With DFT (r2SCAN), we obtain for BaCrCuS3 (space group Cmcm, #63) a total spin moment of 3.0 μB per formula unit.